First-principles data

Calculations on Zr<sub>2</sub>HfTi<sub>3</sub>O<sub>2</sub> (Imm2, orthorhombic) with DFT (r2SCAN) yield a cell volume of 247.3 Å³ and a number of formula units Z of 2.
With rVV10, we obtain for Zr2Fe3Ni (R-3m) (remark: not the ground state) a cell volume (hexagonal axes, 18 atoms) of 257.7 Å³.
With DFT (PBEsol), we obtain for Ti<sub>2</sub>TaMo<sub>3</sub> (P2/m, monoclinic) a cell volume (Z = 1) of 94.50 Å³.
Calculations on pyrochlore Bi<sub>2</sub>Os<sub>2</sub>O<sub>7</sub> with DFT (PBEsol) yield a cell volume (Z = 8) of 1100 Å³.
With optPBE-vdW, we obtain for SrZrO3 (Imma) a cell volume (Z = 4) of 285.2 Å³ and a volume per atom of 14.26 Å³.
Calculations on CsNdRu4As4 (P4/mmm) with DFT (PBEsol) yield a cell volume (Z = 1) of 208.4 Å³.
Calculations on CoPt<sub>4</sub>Cu<sub>3</sub> (P1, triclinic) with MACE-MPA-0 (machine-learned potential) yield a cell volume (Z = 1) of 110.1 Å³ and a volume per atom of 13.76 Å³.
Calculations on YCu<sub>5</sub> (F-43m, cubic) with DFT (r2SCAN) yield a cell volume (24 atoms) of 339.7 Å³.
With hybrid DFT (HSE06), we obtain for KLiCdO<sub>2</sub> (C2/m, monoclinic) a cell volume (Z = 4) of 307.5 Å³ and a volume per atom of 15.37 Å³.
With DFT (r2SCAN), we obtain for DyPdAl (Pnma) a cell volume (12 atoms) of 235.3 Å³.
Calculations on YCuTe2 (I-42d) with r²SCAN+rVV10 yield a cell volume (Z = 4) of 522.1 Å³ and a volume per atom of 32.63 Å³.
With DFT (r2SCAN), we obtain for Ca2NiSi2 (C2/m) a cell volume (20 atoms) of 402.2 Å³.
With DFT (PBE), we obtain for GdRh<sub>5</sub> (P6/mmm, hexagonal) a cell volume (Z = 1) of 102.7 Å³.
With DFT (PBEsol), we obtain for SiO<sub>2</sub> (P1, triclinic) a cell volume of 206.3 Å³, a number of formula units Z of 4 and a volume per atom of 17.20 Å³.
Calculations on NaYSiSe<sub>4</sub> (Ama2, orthorhombic) with DFT (r2SCAN) yield a cell volume of 720.7 Å³, a number of atoms in the cell of 28 and a volume per atom of 25.74 Å³.
Calculations on CsCuPTeSe<sub>2</sub> (P2<sub>1</sub>/c, monoclinic) with DFT (r2SCAN) yield a cell volume (Z = 4) of 759.1 Å³.
With DFT (r2SCAN), we obtain for RbCu4S3 (P4/mmm) a cell volume (Z = 1) of 143.7 Å³.
With DFT (r2SCAN), we obtain for RbPO<sub>3</sub> (Pbcm, orthorhombic) a cell volume (20 atoms) of 312.4 Å³.
Calculations on Ti<sub>3</sub>NbV<sub>8</sub> (R3m, rhombohedral) with DFT (r2SCAN) yield a cell volume (hexagonal axes) of 538.6 Å³ and a number of formula units Z of 3.
Calculations on Ru<sub>2</sub>Rh<sub>4</sub>In<sub>5</sub>Ga (I4mm, tetragonal) with PET-MAD-S 1.6 (machine-learned potential) yield a cell volume of 383.8 Å³ and a number of formula units Z of 2.
Calculations on Ti<sub>2</sub>WAl<sub>9</sub> (Fmmm, orthorhombic) with hybrid DFT (HSE06) yield a cell volume of 733.2 Å³, a number of formula units Z of 4 and a volume per atom of 15.27 Å³.
Calculations on Y<sub>2</sub>Fe<sub>5</sub>Ni<sub>3</sub>B<sub>2</sub> (P6mm, hexagonal) with DFT (r2SCAN) yield a cell volume (12 atoms) of 154.7 Å³ and a volume per atom of 12.89 Å³.
With DFT (PBEsol), we obtain for BeCu<sub>2</sub>GeSe<sub>4</sub> (I-4, tetragonal) a cell volume of 318.0 Å³, a number of atoms in the cell of 16 and a volume per atom of 19.88 Å³.
Calculations on Sr<sub>2</sub>Ga<sub>2</sub>Bi (Cmmm, orthorhombic) with DFT (r2SCAN) yield a cell volume (Z = 2) of 294.4 Å³.